r²SCAN+rVV10 gives Ba$_2$Mg$_2$P$_3$ in C2/m a nearest neighbours (P–P) of 2.27 Å, a nearest neighbours (Mg–P) of 2.53 Å and a nearest neighbours (Ba–P) of 3.22 Å. r²SCAN gives Zr2FeAg in P4/mmm a nearest neighbours (Zr–Fe) of 2.77 Å and a nearest neighbours (Zr–Ag) of 3.02 Å. r²SCAN+rVV10 predicts that antiperovskite Nd3PbN in Pm-3m has a nearest neighbours (Nd–N) of 2.50 Å and a nearest neighbours (Nd–Pb) of 3.54 Å. r²SCAN gives V$_2$Mo$_3$Cr$_2$ in C2/m a nearest neighbours (V–Cr) of 2.60 Å, a nearest neighbours (V–Mo) of 2.62 Å and a nearest neighbours (Mo–Mo) of 2.64 Å. r²SCAN gives NiIrPt6 in I4/mmm a nearest neighbours (Ir–Pt) of 2.68 Å, a nearest neighbours (Ni–Pt) of 2.68 Å and a nearest neighbours (Pt–Pt) of 2.73 Å. r²SCAN+rVV10 gives C$_{15}$H$_{12}$O$_7$ in P$\bar{1}$ a nearest neighbours (H–O) of 0.99 Å, a nearest neighbours (C–H) of 1.08 Å, a nearest neighbours (C–O) of 1.21 Å and a nearest neighbours (C–C) of 1.33 Å. r²SCAN+rVV10 predicts that In$_2$HfBr$_6$ in R$\bar{3}$ has a nearest neighbours (Hf–Br) of 2.61 Å and a nearest neighbours (In–Br) of 3.31 Å. r²SCAN gives UPtSn in P$\bar{6}$2m a nearest neighbours (Pt–Sn) of 2.81 Å and a nearest neighbours (U–Pt) of 3.08 Å. r²SCAN gives AgZnAl$_6$ in Amm2 a nearest neighbours (Zn–Al) of 2.76 Å, a nearest neighbours (Al–Al) of 2.79 Å and a nearest neighbours (Ag–Al) of 2.80 Å. r²SCAN predicts that Y$_{12}$ScIn$_3$ in P4/mmm has a nearest neighbours (Y–Y) of 3.44 Å, a nearest neighbours (Y–In) of 3.45 Å and a nearest neighbours (Y–Sc) of 3.45 Å. r²SCAN+U predicts that AgPuO$_4$ in C2/m has a nearest neighbours (Pu–O) of 1.84 Å and a nearest neighbours (Ag–O) of 2.09 Å. r²SCAN+rVV10 gives C$_{21}$H$_{14}$N$_2$OS in P$\bar{1}$ a nearest neighbours (C–H) of 1.08 Å, a nearest neighbours (C–O) of 1.22 Å, a nearest neighbours (C–N) of 1.32 Å, a nearest neighbours (C–C) of 1.37 Å and a nearest neighbours (C–S) of 1.70 Å.